Computed values

tetragonal Au₂AlGaS₄ in I4̄
functional: EV93
theoretical direct gap E_g,dir: 0.942 eV

hexagonal ordered Sc₁.₅In₀.₅N in P6₃/mmc
functional: DFT-HSE06
remark: without scattering by electrons; metallic, and in good metals electrons carry most of the heat; the lattice part leaves out scattering by electrons, so may be too high
Wiedemann–Franz estimate of the electron thermal conductivity in r2SCAN at 300 K: 41.00 W m⁻¹ K⁻¹
κ_lat (a axis, 300 K, HSE06 BTE): 16.89 W m⁻¹ K⁻¹
HSE06 phonon thermal conductivity in the b direction at 300 K from Boltzmann transport theory: 16.89 W m⁻¹ K⁻¹
phonon thermal conductivity along c at 300 K from Boltzmann transport calculations with the HSE06 hybrid functional: 7.75 W m⁻¹ K⁻¹
directionally averaged lattice thermal conductivity κ_L of the isotopically pure crystal at 300 K from the HSE06 phonon BTE: 13.86 W m⁻¹ K⁻¹
largest principal value of the lattice thermal conductivity tensor at 300 K (HSE06, phonon BTE): 16.89 W m⁻¹ K⁻¹

KNa2CuO2 in I4mm, (110) surface, ending in half a plane of Na over KCuO2, from the bulk band edges
functional: DFT-r2SCAN
E_vac − E_VBM: 1.9 eV

BaV3O8 in P-1
functional: r2SCAN+U
net magnetic moment μ: 0.1 μ_B/atom

tetragonal IrZnSn in P4/nmm
functional: DFT-r2SCAN
interband contribution to ε_2 at 3 eV: 14
interband contribution to ε_2 at 5 eV: 11

Al2Si2O7 in C2/m
functional: DFT-HSE06
theoretical bandgap: 7.3 eV

monoclinic Li₂NbO₃ in C2/m
functional: DFT-r2SCAN
Li root mean square displacement (1D RMSD) at 298 K: 0.142 Å
Nb root mean square displacement (1D RMSD) at 298 K: 0.061 Å
O root mean square displacement (1D RMSD) at 298 K: 0.078 Å

tetragonal Ca₂Pd₅Ge₂ in P4/mmm
functional: DFT-r2SCAN
unscreened free-electron (Drude) plasma energy: 4.42 eV
minimum principal-axis bare plasma energy ħω_p,min: 4.35 eV
lowest bulk plasmon energy: 10.96 eV
Q_LSP (−ε′/ε″) at 633 nm: 0.47
solar absorptivity of the opaque material: 36 %
light transmittance τ_v of a 10 nm layer: 29 %

orthorhombic Pd₄PtSn in Cmmm
functional: DFT-r2SCAN
Pd–Pd nearest-neighbor distance: 2.78 Å
minimum palladium–platinum bond distance d_min: 2.78 Å
minimum palladium–tin bond distance d_min: 2.78 Å

orthorhombic HfV₂Ta₆C₆ in Immm, biaxial ε_∥ = -2.4%, (010) plane
functional: DFT-PBEsol
V/N: 12 Å³ per atom

monoclinic ordered Cs₀.₇₅Rb₁.₂₅Te in Pm
functional: SCAN+rVV10
harmonic mean of the directional hole effective masses: 1.605 m_e
mixing enthalpy with respect to Pnma Cs₂Te and Pnma Rb₂Te: 13.71 meV atom⁻¹

O3-potassium chromium disulfide
functional: r2SCAN+rVV10
elongation of the Wulff shape: 1.11
degree of flatness of the equilibrium particle shape: 1
fraction of the Wulff shape covered by the predominant {hkl} family: 86 %
Wulff-averaged surface energy: 0.57 J/m^2
formation energy at a particle size of 5 nm: -1.179 eV per atom
sphericity of the equilibrium crystal shape: 0.84

cubic Rb₄Pa₃UO₁₂ in Im3̄m
functional: DFT-r2SCAN
ΔE_hull: 1 meV atom⁻¹
crystal binding energy relative to isolated atoms: 6.40 eV per atom
density: 7.29 g/cm^3
formation energy per atom including spin-orbit coupling: -3.334 eV per atom

monoclinic CuCo₂Cr₆Se₁₂ in C2/m
functional: DFT-r2SCAN
electron occupation of the 3d subshell per copper atom: 9.7
DOS-weighted average of E − E_F over occupied Cu 3d states: -2.33 eV
electron occupation of the 3d subshell per cobalt atom: 7.5
DOS-weighted average of E − E_F over occupied Co 3d states: -2.81 eV
electron occupation of the 3d subshell per chromium atom: 4.8
DOS-weighted average of E − E_F over occupied Cr 3d states: -2.27 eV

orthorhombic Y₃Zn₄Ga₄ in Immm
functional: DFT-r2SCAN
electron occupation of the 4p subshell per gallium atom: 2.9
DOS-weighted average of E − E_F over occupied Ga 4p states: -2.52 eV

tetragonal ZrTaCo₂Ir₂Zn₂ in P4̄m2
functional: DFT-r2SCAN
R(450 nm): 46 %
R(550 nm): 49 %
R(633 nm): 48 %
R(650 nm): 48 %

a-LaO₁.₂₉N₀.₁₄ gate dielectric on 1L MoS₂
functional: DFT-r2SCAN
remark: a learned potential made the glass; this method failed its lab check
insulator mass density ρ: 6.147 g/cm^3
insulator's high-frequency relative permittivity ε_∞: 4.568

half-Heusler MgCuBi
functional: PBEsol + spin-orbit coupling
maximum phonon energy: 29 meV

tetragonal La₂MgZnN in P4/mmm
functional: HISS
theoretical bandgap: 0.0 eV

Fe2Ni8Sn in C2/m
functional: DFT-r2SCAN
electron occupation of the 5p subshell per tin atom: 3.2
DOS-weighted average of E − E_F over occupied Sn 5p states: -4.62 eV

KMgP in P4/nmm
functional: DFT-r2SCAN
V_zz(K): 0.082 ×10²¹ V/m²
K quadrupolar asymmetry parameter η_Q: 0.00
absolute value of the nuclear quadrupole coupling constant of potassium: 0.120 MHz
highest nuclear quadrupole resonance frequency of potassium: 0.060 MHz
V_zz(Mg): 0.72 ×10²¹ V/m²
Mg quadrupolar asymmetry parameter η_Q: 0.00

tetragonal La₂CoPdN in P4/mmm
functional: DFT-r2SCAN
unscreened free-electron (Drude) plasma energy: 3.12 eV
lowest bulk plasmon energy: 7.81 eV
solar absorptivity of the opaque material: 49 %
light transmittance τ_v of a 10 nm layer: 29 %
average interband contribution to Im(ε) in the 800–2500 nm range: 27

LiLa3Y3Al3Se14 in P1
functional: evGW0 from r2SCAN
smallest direct gap from eigenvalue self-consistent GW0: 2.90 eV

trigonal Cu₂FeAlO₄ in P3̄m1, (112̄0) surface, 5.6 Å thick
functional: DFT-r2SCAN
net magnetic moment μ: 0.6 μ_B/atom

Sm2Tl in Pmmn
functional: DFT-r2SCAN
orbital-resolved DOS at E_F for Sm 5d (eV⁻¹ per Sm atom): 0.54
orbital-resolved DOS at E_F for Tl 6s (eV⁻¹ per Tl atom): 0.008
orbital-resolved DOS at E_F for Tl 6p (eV⁻¹ per Tl atom): 0.23

ScTi2Fe3 in P4/mmm
functional: DFT-r2SCAN
compression modulus: 90 GPa

orthorhombic Ga₃BP₃Sb in Amm2
functional: DFT-r2SCAN
density: 4.571 g/cm^3
mean distance to the closest neighbouring atom: 2.208 Å
lattice parameter along the a axis: 3.818 Å
length of lattice vector b: 7.608 Å
length of lattice vector c: 10.87 Å
average distance from the Ga site to its 4 nearest neighbors: 2.399 Å

orthorhombic SrNiSi₂ in Cmcm
functional: DFT-r2SCAN
V/N: 18 Å³ per atom

orthorhombic indium(I) selenide (In₂Se) in Cmcm, lattice parameters set to In₂Te values
functional: optB86b-vdW
D(E) averaged from about 0.2 eV below to about 0.2 eV above E_F: 0.329 states/eV per atom

RuAsTe in P21/c
functional: r2SCAN with HSE06 band edges
p-type doping limit above the VBM: 0.12 eV
n-type pinning energy below the conduction band minimum: 0.07 eV

SrBiSb in P21/m
functional: r2SCAN+rVV10
volume-normalised absorption cross-section of a small spherical particle in water over 400–700 nm: 17 μm²/μm³
volume-normalised absorption cross-section of a small spherical particle in water over 700–1350 nm: 3.9 μm²/μm³

orthorhombic Sr₃Al₂P₄ in Pnnm, T = 600 K
functional: r2SCAN+rVV10
median free path of the heat carriers: 19 nm
median heat-carrier speed: 2.7 km/s
median relaxation time τ of the heat carriers: 6.6 ps